{"compound": "HfNi₂Zn₃", "space_group": "P6/mmm", "method": "r2SCAN meta-GGA", "elastic constant (C11) [GPa]": 250, "elastic constant (C12) [GPa]": 114, "elastic constant (C13) [GPa]": 95.8, "elastic constant (C33) [GPa]": 273, "elastic constant (C44) [GPa]": 67.7}
{"compound": "Cu₄Mo₅O₁₇", "space_group": "P1̄", "method": "r2SCAN meta-GGA", "elastic constant (C11) [GPa]": 113, "elastic constant (C12) [GPa]": 65.7, "elastic constant (C13) [GPa]": 55.9, "elastic constant (C22) [GPa]": 151, "elastic constant (C23) [GPa]": 80.0, "elastic constant (C33) [GPa]": 127}